Simulation summary

Compound, Symmetry, Functional, Unit cell volume (Z = 2) [Å³]
Ca2P2O7, "C2/m, monoclinic", r2SCAN, 287.1